Within r²SCAN+rVV10, HgBa2O2Br2 [C2/m, no. 12] is found to have a second-order elastic constant C44 of 20.1 GPa, a second-order elastic constant C55 of 18.6 GPa, a second-order elastic constant C66 of 12.4 GPa, a second-order elastic constant C15 of -1.4 GPa, a second-order elastic constant C25 of 3.8 GPa and a second-order elastic constant C35 of -1.5 GPa. Within r²SCAN with HSE06 band edges, oxygen-site fluorine in Bi6SeO12 [R-3, no. 148] (18f (0.04, 0.16, 0.89), at equilibrium with the competing phases the host would decompose into) (remark: further charges may be stable) is found to have a formation energy at the VBM for charge state +1 of -1.23 eV and a formation energy at the VBM for charge state -1 of 1.32 eV. Within DFT (r2SCAN), RuLaGeN [P4/nmm, no. 129] is found to have a density of electronic states at ε_F of 0.32 per eV per atom. GaSrBaSi [Amm2, no. 38] was studied in DFT (r2SCAN), where its Fermi-level DOS projected onto Ba 5d orbitals (per eV per Ba atom) equals 0.37, its Fermi-level DOS projected onto Sr 4d orbitals (per eV per Sr atom) equals 0.45, its Fermi-level DOS projected onto Ga 4s orbitals (per eV per Ga atom) equals 0.013, its Fermi-level DOS projected onto Ga 4p orbitals (per eV per Ga atom) equals 0.61 and its Fermi-level DOS projected onto Si 3p orbitals (per eV per Si atom) equals 0.24. Cu5YBa2S6 [C2/m, no. 12] was studied in DFT (r2SCAN), where its bandgap pressure coefficient α_P equals -22.3 meV/GPa, its calculated volume deformation potential of the band gap a_V equals 1.34 eV, its calculated derivative of the smallest direct gap with respect to ln V equals 0.83 eV and its incompressibility K equals 60.0 GPa. Within DFT (PBEsol), TeSeO6 [R-3, no. 148] is found to have a lowest zone-centre optic mode frequency (negative when imaginary) of 205.8 cm-1. Within r²SCAN+rVV10 and r²SCAN, C7H14O2Cl2 [P1, no. 1] is found to have a vibrational frequency with the highest IR intensity of 3296 cm-1, an I_IR of the strongest band of 2044 km/mol, a summed IR intensity ΣI_IR of 4956 km/mol and a frequency of the highest polar LO mode of 3441 cm-1. a-Si0.59B0.29Al0.07Ba0.05O1.77 was studied in r²SCAN with HSE06's shift (remark: a learned potential made the glass), where its calculated Tauc gap equals 7.404 eV and its refractive index (633 nm) equals 1.493. Within r²SCAN+rVV10, Fe3Ta2Ge [P63/mmc, no. 194] is found to have a volume per atom of 13.5 Å³ per atom. the Al5Mn3 (1 0 4) surface [P4/mmm, no. 123] was studied in DFT (r2SCAN), where its surface formation energy equals 1.31 J/m². Within DFT (r2SCAN), NbMoNi6 [Pmm2] is found to have an ω_p (E ∥ a) of 2.6 eV, a b-axis plasma energy of 4.3 eV and a Drude plasma energy ħω_p in the c direction of 2.1 eV. ZnNaP [P4/nmm, no. 129] was studied in DFT (r2SCAN), where its volume per atom equals 18.6 Å³ per atom.